DFT results

Compound & Space group & Functional & Energy above hull [meV/atom] & Cohesive energy [eV/atom] & Density [g/cm³] & Formation energy with spin-orbit coupling [eV/atom] \\
\hline
hexagonal La$_{3}$(TeO$_{6}$)(BO$_{3}$) & P6$_{3}$ & r²SCAN & 0.0 & 6.24 & 5.91 & -2.962 \\